Simulation summary

| formula | space group | case | functional | result |
|---|---|---|---|---|
| Rb2PbZnF6 | Fm-3m | at 5 GPa | DFT-PBEsol | calculated Eg 3.8 eV |
| Pd3Ta5Se | No. 129 | - | DFT (r2SCAN) | V/N 17 A^3/atom |